Crystal	Space group	Theory	Cell volume [Å³]	Number of atoms in the cell
VNbAs₂P₂	Cm, no. 8	PET-OMAD-S (machine-learned potential)	187.5	12